First-principles data

When BaNi2Si2 in Cmcm (pair: Ni Si) is calculated with PET-OMATPES, in a cluster expansion on structures that the potential relaxed and DFT didn't, the proportion of antisites at 1000 K predicted by a cluster expansion of machine learning interatomic potential energies is 0.0 % and the cluster-expansion ordering energy based on a machine-learned interatomic potential is 344 meV per atom.